Computed values

We ran MACE-MPA-0 (machine-learned potential) on LiInS2 (Pna21) and found that its cell volume V (16 atoms) is 376.9 Å³.
When MgSnO3 (#11) is calculated with HSE06+D3, the unit cell volume is 136.2 Å³, the number of atoms in the cell is 10 and the volume per atom is 13.62 Å³.
When Y2CoNi4Si3 (#115) is calculated with DFT (PBEsol), the volume of the unit cell (Z = 1) is 143.7 Å³.
When In2Al5As4Sb3 (#160) is calculated with r2SCAN meta-GGA, the cell volume (hexagonal axes, Z = 3) is 1140 Å³.